Al2 Ca2 O9 Sn2 (Pbcn), substitutional nitrogen impurity at the oxygen site (N_O), 4c (0, 0.47, 0.25)
functional: r²SCAN with HSE06 band edges
transition level above valence band (+1/0): 1.28 eV
transition level below conduction band (+1/0): 3.55 eV
transition level above valence band (0/-1): 2.90 eV
transition level below conduction band (0/-1): 1.94 eV

In1 O4 V1 (Cmcm), substitutional tin impurity at the indium site (Sn_In)
functional: HSE
transition level above valence band (+1/-1): 3.93 eV
transition level below conduction band (+1/-1): 0.78 eV

glassy HfSiO4, nickel interstitial (Ni_i), average over sites
functional: HSE
remark: this method failed its lab check; a learned potential made the glass; the carrier often lies away from the defect
transition level above valence band (+3/+2): 0.22 eV
transition level below conduction band (+3/+2): 5.72 eV

ordered PbZr0.75Ti0.25O3 (P1), substitutional nitrogen impurity at the oxygen site (N_O), Wyckoff site 1a, x = 0.03, y = 0.38, z = 0.02
functional: DD-RSH-CAM
remark: further charges may be stable
transition level above valence band (+3/-1): 1.74 eV
transition level below conduction band (+3/-1): 2.70 eV

glassy Al2SiO5, hydrogen interstitial (H_i), average over sites
functional: HSE
remark: this method failed its lab check; a learned potential made the glass; HSE06 spreads holes too much in silica
transition level above valence band (+1/0): 5.09 eV
transition level below conduction band (+1/0): 0.65 eV
transition level above valence band (0/-1): 2.64 eV
transition level below conduction band (0/-1): 3.10 eV
transition level above valence band (+1/-1): 3.87 eV
transition level below conduction band (+1/-1): 1.87 eV

glassy ZrSiO4, substitutional carbon impurity at the silicon site (C_Si), average over sites
functional: r²SCAN
remark: the same calculation in HSE06 failed its lab check; a learned potential made the glass
transition level above valence band (+1/0): 0.21 eV
transition level above valence band (0/-1): 4.16 eV
transition level above valence band (-1/-2): 2.96 eV
transition level above valence band (0/-2): 3.56 eV

Mo1 O3 (Pna21), substitutional nitrogen impurity at the oxygen site (N_O), Wyckoff site 4a, x = 0.25, y = 0.27, z = 0.04
functional: HSE
transition level above valence band (+3/+2): 1.74 eV
transition level below conduction band (+3/+2): 1.34 eV

Ag2BeSnS4 (I-4), Be vacancy
functional: HSE
remark: further charges may be stable
transition level above valence band (0/-2): 0.97 eV
transition level below conduction band (0/-2): 1.11 eV

ordered Ga0.75Al0.25P (P-43m), substitutional silicon impurity at the gallium site (Si_Ga)
functional: HSE
remark: further charges may be stable
transition level above valence band (+1/0): 2.25 eV
transition level below conduction band (+1/0): 0.04 eV

ordered ZnSe0.75S0.25 (P-43m), vacancy on the selenium sublattice (V_Se)
functional: r²SCAN with HSE06 band edges
remark: further charges may be stable
transition level above valence band (+2/0): 1.40 eV
transition level below conduction band (+2/0): 1.18 eV
transition level above valence band (0/-2): 2.31 eV
transition level below conduction band (0/-2): 0.28 eV

BiTaO4 (Pnna), Sn on Bi's site
functional: HSE
remark: further charges may be stable
transition level above valence band (+1/-1): 1.93 eV
transition level below conduction band (+1/-1): 2.52 eV

Ga1 N1, substitutional phosphorus impurity at the nitrogen site neighboring a substitutional calcium impurity at the gallium site (P_N–Ca_Ga)
functional: r²SCAN
remark: Ca_Ga–P_N can rearrange into a lower defect
transition level above valence band (+1/0): 0.30 eV
transition level above valence band (0/-1): 0.66 eV

ordered Ge0.1875Si0.8125 (P1), substitutional arsenic impurity at the germanium site (As_Ge), Wyckoff site 1a, x = 0.87, y = 0.55, z = 0.73
functional: r²SCAN with HSE06 band edges
remark: further charges may be stable
transition level above valence band (+1/0): 1.08 eV
transition level below conduction band (+1/0): 0.03 eV

Te1 Zn1, tellurium-on-zinc antisite defect (Te_Zn)
functional: r²SCAN+rVV10 with HSE06 band edges
transition level above valence band (+2/+1): 0.11 eV
transition level below conduction band (+2/+1): 2.21 eV
transition level above valence band (+1/0): 0.66 eV
transition level below conduction band (+1/0): 1.66 eV
transition level above valence band (0/-1): 1.22 eV
transition level below conduction band (0/-1): 1.10 eV

Pb3GeO5 (P21), Pr on Pb's site, site 2a at 0.01 0.73 0.5
functional: r²SCAN with HSE06 band edges
remark: further charges may be stable; 4f levels left out
transition level above valence band (+1/0): 3.27 eV
transition level below conduction band (+1/0): 0.03 eV

ordered CuBSe0.5S1.5 (C2), vacancy on the selenium sublattice (V_Se)
functional: DD-RSH-CAM
transition level above valence band (+2/0): 1.01 eV
transition level below conduction band (+2/0): 1.88 eV
transition level above valence band (0/-1): 1.51 eV
transition level below conduction band (0/-1): 1.38 eV
transition level above valence band (-1/-2): 2.29 eV
transition level below conduction band (-1/-2): 0.60 eV

2H-SiC (P63mc), Ti on Si's site
functional: HSE
transition level above valence band (0/-1): 2.86 eV
transition level below conduction band (0/-1): 0.30 eV
observed: SiC (4H, P63mc): defect level below the conduction band 0.17 eV (for Ti, acceptor, electron trap, one of two levels), defect level below the conduction band 0.117 eV (single crystal, for Ti, ionized acceptor, hexagonal site)

Fe1 Nb1 Sb1 (F-43m), substitutional tellurium impurity at the antimony site (Te_Sb)
functional: r²SCAN with HSE06 band edges
transition level above valence band (+1/0): 1.26 eV
transition level below conduction band (+1/0): 0.00 eV

Cd1 Cu2 Ge1 S1 Te3 (Cm), vacancy on the germanium sublattice (V_Ge)
functional: r²SCAN+rVV10 with HSE06 band edges
transition level above valence band (-2/-3): 0.62 eV
transition level below conduction band (-2/-3): 0.14 eV

amorphous Hf2Si2O5N2, B on Si's site, mean over sites
functional: r²SCAN
remark: the same calculation in HSE06 failed its lab check in oxides; a learned potential made the glass
transition level above valence band (0/-1): 0.41 eV

clinopyroxene CaZnGe2O6 (C2/c), Li on Zn's site
functional: r²SCAN with HSE06 band edges
remark: further charges may be stable
transition level above valence band (0/-1): 0.99 eV
transition level below conduction band (0/-1): 3.52 eV

Ba2 O5 Y2 (C2/m), oxygen self-interstitial (O_i)
functional: r²SCAN with HSE06 band edges
remark: further charges may be stable
transition level above valence band (0/-1): 1.70 eV
transition level below conduction band (0/-1): 2.65 eV
transition level above valence band (-1/-2): 2.00 eV
transition level below conduction band (-1/-2): 2.35 eV

ferroelectric orthorhombic ZrO2, magnesium interstitial (Mg_i)
functional: r²SCAN with HSE06 band edges
remark: further charges may be stable
transition level above valence band (+2/+1): 4.56 eV
transition level below conduction band (+2/+1): 0.93 eV

K1 La1 Te2 (R-3m), potassium self-interstitial (K_i)
functional: DD-RSH-CAM
transition level above valence band (+1/0): 2.49 eV
transition level below conduction band (+1/0): 0.06 eV

Y3Cu3Sb4 (I-43d), Mg on Y's site
functional: HSE
transition level above valence band (0/-1): 0.01 eV
transition level below conduction band (0/-1): 0.61 eV

Sr2NbN3 (C2/c), interstitial H
functional: HSE
transition level above valence band (+1/-1): 2.32 eV
transition level below conduction band (+1/-1): 1.04 eV

Cl3 I2 Ta1 (P-1), hydrogen interstitial (H_i)
functional: r²SCAN+rVV10 with HSE06 band edges
transition level above valence band (+1/0): 1.46 eV
transition level below conduction band (+1/0): 0.98 eV

α-NdB3O6, substitutional silicon impurity at the boron site (Si_B), Wyckoff site 8f, x = 0.23, y = 0.43, z = 0.08
functional: r²SCAN with HSE06 band edges
remark: 4f levels left out
transition level above valence band (+1/-1): 4.70 eV
transition level below conduction band (+1/-1): 2.68 eV

O6 Sr1 V2 (C2/m), substitutional chlorine impurity at the oxygen site (Cl_O), Wyckoff 4i, at 0.32 0 0.85 in direct coordinates
functional: r²SCAN with HSE06 band edges
remark: further charges may be stable; The perfect crystal gains by a distortion that a defect or a carrier set off in another calculation, so it is probably unstable at 0 K, and these numbers are for the undistorted form
transition level above valence band (+1/0): 2.52 eV
transition level below conduction band (+1/0): 1.48 eV

Ag2 Cd1 S1 Se3 Si1 (Cm), substitutional nitrogen impurity at the sulfur site (N_S)
functional: r²SCAN+rVV10 with HSE06 band edges
transition level above valence band (0/-1): 0.11 eV
transition level below conduction band (0/-1): 1.41 eV

ordered CdSiAs0.5P1.5 (C2), vacancy on the arsenic sublattice (V_As)
functional: HSE
transition level above valence band (0/-1): 0.76 eV
transition level below conduction band (0/-1): 1.15 eV

Ga1 S5 Sc1 Sr2 (Cmc21), substitutional promethium impurity at the strontium site (Pm_Sr), Wyckoff site 4a, x = 0, y = 0.13, z = 0.36
functional: HSE
remark: further charges may be stable; 4f levels left out
transition level above valence band (+1/0): 2.88 eV
transition level below conduction band (+1/0): 0.05 eV